Calculations on Zr<sub>2</sub>Mn<sub>3</sub>Ni<sub>4</sub> [C2/m] with r²SCAN yield an average net Bader charge per Zr atom of 1.54 e, an average net Bader charge per Mn atom of -0.04 e and an average net Bader charge per Ni atom of -0.74 e.
Calculations on CaAu2SnS4 [I222] with r2SCAN + SOC yield a Seebeck coefficient at zero doping and T = 900 K of -110 μV K⁻¹.
With r²SCAN, we obtain for Ca3Mg2Zn [Cmcm] a net spin moment of 0.08 μ_B/atom.
Calculations on MgHgSn<sub>2</sub>As<sub>4</sub> [I-4] with r2SCAN+rVV10 yield a second-order elastic constant C<sub>16</sub> of 1.1 GPa.
With rVV10, we obtain for W<sub>4</sub>S<sub>7</sub>Se [Cm] a wavenumber of the lowest-lying optical phonon at the Brillouin zone centre (negative if imaginary) of 23.36 cm-1.
Calculations on Va<sub>F</sub> in Sr<sub>2</sub>NF [Fd-3m] with r2SCAN with HSE06 band edges yield a no. of unpaired e⁻ (charge +1) of 0.00, a no. of unpaired e⁻ (charge 0) of 1 and a no. of unpaired e⁻ (charge -1) of 0.00.
Calculations on K<sub>2</sub>LiTaO<sub>4</sub> [I-4] with r²SCAN yield a Ta–O nearest-neighbor distance of 1.86 Å, a Li–O nearest-neighbor distance of 1.99 Å and a K–O nearest-neighbor distance of 2.64 Å.
Calculations on SrBaNa₂P₂ [No. 115] with r²SCAN yield a formation energy per atom of -0.95 eV/atom.